formula & symmetry & theory & result \\
\hline
PbH2F6 & C2/c & r2SCAN+rVV10 & nearest neighbours (H–F) 0.97 Å; nearest neighbours (Pb–F) 2.03 Å \\
MgAg$_2$SnTe$_4$ & I$\bar{4}$ & PET-MAD-S 1.6 (machine-learned potential) & energy of formation -0.40 eV/atom \\